Simulation summary

According to r2SCAN+rVV10, C24H36F3NO2 (P1, no. 1) has a unit cell volume of 539.2 Å³, a number of atoms in the cell of 66 and a volume per atom of 8.170 Å³.

At the PET-OMat-S (machine-learned potential) level, Mn2Fe3Pt2Ni3 (P4/mmm, no. 123) shows a conventional cell volume of 127.9 Å³ and a number of formula units Z of 1.

At the PET-OMAD-S (machine-learned potential) level, Ag3In4 (R-3m, no. 166) shows a cell volume (hexagonal axes, 21 atoms) of 440.8 Å³ and a volume per atom of 20.99 Å³.

According to DFT (PBE), MnIr (P63/mmc, no. 194) has a unit cell volume (Z = 2) of 54.60 Å³.